According to EAM (force field), NiPtZr4 in P4/mmm has a max. Γ phonon freq. (computed cell) of 224.6 cm⁻¹.

According to r2SCAN+U, FeV2P3O12 in P-1 has a K0 of 146 GPa.